Simulation summary

Gd3UO4Cl4 (Pmm2) by r²SCAN+U → energy above hull 7 meV/atom, density 7.09 g/cm³
Rb₃ThF₇ (Cm) by r2SCAN meta-GGA → energy above hull 26 meV/atom, cohesive energy 4.97 eV/atom, density 4.26 g/cm³, formation energy with spin-orbit coupling -3.672 eV/atom